With DFT-r2SCAN, we obtain for Sc3C2Br (P63/mmc) a unit cell volume of 189.0 Å³ and a number of atoms in the cell of 12.
Calculations on hexagonal close-packed Ni with DFT-PBEsol yield a unit cell volume (2 atoms) of 20.79 Å³.
Calculations on Ca6Cd2As2S5 (R-3m) with r²SCAN+rVV10 yield a unit cell volume (hexagonal axes) of 1049 Å³ and a number of atoms in the cell of 45.
Calculations on Zn3SSeTe (P3m1) with revPBE+D3 yield a unit cell volume of 139.1 Å³, a number of atoms in the cell of 6 and a volume per atom of 23.18 Å³.